First-principles data

ScMgNO (Pmma); r²SCAN+D3(BJ)-ATM; atomic volume 12.2 Å3/atom
Ir$_5$V$_2$Nb (Amm2); HSE06 hybrid DFT; atomic volume 14.1 Å3/atom